r2SCAN+U predicts that MnRh₂TeO₈ [P2/m] has a M_tot of 3.0 μB per formula unit. r2SCAN0 gives RbFeTe2 [C2/c] a total magnetic moment of 0.00 μB/formula unit. DFT (r2SCAN) gives Hf7N8 [P-1] a magnetic moment per formula unit of 0.00 μB. hybrid DFT (HSE06) gives cesium terbium telluride (CsTbTe₄) [P4/nbm] (remark: 4f moments left out) a total spin moment of 0.00 μB/formula unit. DFT (r2SCAN) gives WNiRu intermetallic [P2₁/m] (remark: the magnetic order is undecided) a magnetic moment per formula unit of 0.26 μB. DFT (r2SCAN) gives CrNi₄ intermetallic [I4/m] a M_tot of 0.00 μB per formula unit. vdW-DF3-opt2 predicts that marcasite chromium diantimonide (remark: in its own antiferromagnetic order) has a total spin moment of 0.00 μB/formula unit. DFT (r2SCAN) gives tantalum vanadium carbide (TaV₅C₄) [C2/m] a total magnetic moment of 0.00 μB per formula unit. DFT (r2SCAN) predicts that Ge(SeO₃)₂ [P2₁/c] has a magnetic moment per formula unit of 0.00 μB. hybrid DFT (HSE06) predicts that Al2TiO5 [C2/c] has a magnetic moment of 0.00 μB per formula unit. r2SCAN+rVV10 gives RhPdIn₂ intermetallic [Fm3̄m] a total spin moment of 0.00 μB/formula unit. DFT (r2SCAN) gives AlSb (aluminium antimonide) [F4̄3m] a total spin moment of 0.00 μB/formula unit. r2SCAN+U predicts that Mn6CrO7 [P-4m2] has a total magnetic moment of 0.00 μB/formula unit. HISS gives SrMnO₃ (strontium manganese trioxide) [R3̄c] (remark: not the ground state; doubtful) a magnetic moment of 3.0 μB per formula unit. r2SCAN+rVV10 gives pyrite-type SiN₂ a total spin moment of 0.00 μB per formula unit. r2SCAN+U gives CaFe2(SeO3)4 [P1] a magnetic moment of 0.00 μB/formula unit.